DFT results

CsCa(N3)3·H2O [P-1], F on O's site, in equilibrium with the phases into which the crystal would decompose by r²SCAN with HSE06 band edges => formation energy (charge +1, Fermi level at VBM) -0.34 eV, formation energy (charge 0, Fermi level at VBM) 2.38 eV, formation energy (charge -1, Fermi level at VBM) 4.32 eV
La2Pd2Pt6P [Amm2] by r2SCAN => density of states at the Fermi level 0.42 per eV per atom
Ge₀.₇₅Ag₀.₂₅S [Pnma, orthorhombic], randomly substituted solid solution by HSE06 (remark: The cell didn't keep the structure that is given, since its atoms moved up to 1.5 Å from their sites and it was strained by 4%, so its values are those of a distorted form) => calculated band gap 1.3 eV
VWMo2Si8 [Cmm2] by PBEsol => ΔH_f -0.5 eV atom⁻¹
tetragonal Al₄NiRh₃ [P4/mmm, tetragonal] by HSE06 => bulk modulus 206 GPa
triclinic C₂CuO₆Pb [P1̄, triclinic] by r²SCAN shifted to the HSE06 gap => refractive index in the long-wavelength limit 1.87, ε_∞ 3.51, refractive index at a wavelength of 589 nm 1.92, Δn(λ → ∞) 0.254, Δn at 589 nm 0.284, Abbe no. 25
triclinic MnH₃C₇O₃ [P1̄, triclinic] by r²SCAN+rVV10 => electron mass 24° off the [11̄1] direction 6.2 m_e, electron mass 6° off the [111̄] direction 15 m_e
trigonal Cs₂F₆Hf [P3̄m1, trigonal] by r2SCAN => shear modulus μ 12.3 GPa, elastic modulus (E) 31.7 GPa, Poisson's ratio 0.29, density ρ 5.28 g/cm3, bulk modulus 24.6 GPa, universal elastic anisotropy index 0.33